Calculated properties

Ba1 F5 Gd1 (C2/c, monoclinic) by r²SCAN → Curie–Weiss temperature -0.22 K